First-principles data

| crystal | symmetry | system | theory | remark | result |
|---|---|---|---|---|---|
| R-3m NaYS2(0001) with a P6_3/mmc BN(0001) overlayer | - | - | r2SCAN+rVV10 | - | ideal work of separation (W_sep) 0.298 J m-2; shortest interatomic distance across the interface 2.61 Å; interface dipole 0.172 eV |
| CdSbP | C2 | free holes | r2SCAN + spin-orbit coupling | The undoped crystal's own electrons and holes change the coefficient by 10 μV/K or more up to 10¹⁸ per cm³ at 600 K and up to 10¹⁹ at 900 K, and the second set's often at heavier doping and lower temperature too. Those values hang on the gap, and on giving electrons and holes the same relaxation time. r2SCAN usually makes a gap too narrow. HSE06 gives these bands a gap of 0.69 eV | S (900 K, doping 1e+18 cm⁻³) 69 uV/K; S (900 K, doping 1e+19 cm⁻³) 353 uV/K; S (900 K, doping 1e+20 cm⁻³) 254 uV/K; S (900 K, doping 1e+21 cm⁻³) 101 uV/K |